| Formula | Space group | Functional | Result |
|---|---|---|---|
| trigonal LiMg2Ag3 | P-3m1 | PBE+D4 | unit-cell volume (Z = 1) 104.6 Å³ |
| tetragonal Zr2VMnGe2 | P-4m2 | DFT (LDA) | conventional cell volume 93.88 Å³; number of formula units Z 1 |
| cubic Cd3GeO | Pm-3m | MACE-MPA-0 (machine-learned potential) | volume of the unit cell 97.72 Å³; number of formula units Z 1; volume per atom 19.54 Å³ |
| monoclinic Ag4CuInSn2 | Pm | DFT-PBEsol | volume of the unit cell (8 atoms) 156.8 Å³ |
| LuIr3B2 | P6/mmm | r²SCAN+SOC | volume of the unit cell 78.91 Å³; number of atoms in the cell 6 |
| tetragonal LiCu2PSe4 | I-42m | DFT (r2SCAN) | unit cell volume (16 atoms) 339.7 Å³; volume per atom 21.23 Å³ |
| tetragonal NbPdGe | I4/mmm | MACE-MPA-0 (machine-learned potential) | unit-cell volume (Z = 4) 194.3 Å³ |
| tetragonal ZrNbO4 | P-4m2 | PET-MAD-S 1.6 (machine-learned potential) | unit cell volume 65.12 Å³; number of atoms in the cell 6 |
| triclinic strontium lithium nitridoaluminate | P-1 | DFT-PBEsol | cell volume V (36 atoms) 412.2 Å³; volume per atom 11.45 Å³ |
| SrC2O2N2 | P21/c | r²SCAN+rVV10 | volume of the unit cell 163.2 Å³; number of atoms in the cell 14 |
| hexagonal TlNbSi2 | P63mc | DFT-PBE | volume of the unit cell (8 atoms) 163.0 Å³ |
| triclinic SrHgAs2O7 | P-1 | DFT (r2SCAN) | conventional cell volume 310.0 Å³; number of atoms in the cell 22 |